Q: What does r2SCAN give for Li$_{8}$Sb$_{2}$S (Immm)?
A: The magnitude of the S quadrupole coupling constant is 4.72 MHz and the highest-frequency S NQR line is 2.40 MHz.

Q: What does r2SCAN give for Mg$_{10}$Zn$_{3}$Ga$_{3}$ (P-62m)?
A: The magnitude of the Ga quadrupole coupling constant is 24.5 MHz and the highest-frequency Ga NQR line is 12.9 MHz.

Task: estimate the r2SCAN result for La$_{6}$Ni$_{2}$N (P2$_{1}$/c).
Answer: magnitude of the N quadrupole coupling constant 0.371 MHz and highest-frequency N NQR line 0.323 MHz

Task: estimate the r2SCAN result for Sr$_{2}$NiGa$_{7}$ (P-4m2).
Answer: magnitude of the Ni quadrupole coupling constant 3.39 MHz and highest-frequency Ni NQR line 1.70 MHz

Q: What does r2SCAN give for Sr$_{2}$Cu$_{3}$Ga$_{2}$ (C2/m)?
A: The magnitude of the Ga quadrupole coupling constant is 12.4 MHz and the highest-frequency Ga NQR line is 6.55 MHz.

Q: What does r2SCAN give for HfNiZn (P-62m)?
A: The magnitude of the Zn quadrupole coupling constant is 3.43 MHz and the highest-frequency Zn NQR line is 0.944 MHz.

Q: What does r2SCAN+rVV10 give for Sr$_{5}$Bi$_{2}$As (Pnma)?
A: The magnitude of the As quadrupole coupling constant is 39.5 MHz and the highest-frequency As NQR line is 19.7 MHz.

Task: estimate the r2SCAN result for YCu$_{6}$O$_{8}$Br (Fm-3m).
Answer: magnitude of the O quadrupole coupling constant 7.63 MHz and highest-frequency O NQR line 2.26 MHz